DFT (LDA) gives Hf3Pt2Au (space group P4/mmm) (remark: doubtful: it includes the strain energy of another functional's geometry) an enthalpy of formation of -0.79 eV per atom. DFT-r2SCAN predicts that Ba2AuCuP2 (space group P-6m2) has an enthalpy of formation of -0.95 eV per atom. DFT-r2SCAN predicts that La(SH)2Br (space group P21/m) has an enthalpy of formation of -1.33 eV per atom. DFT-r2SCAN predicts that ScCrC2 (space group P63/mmc) has an enthalpy of formation of -0.39 eV per atom.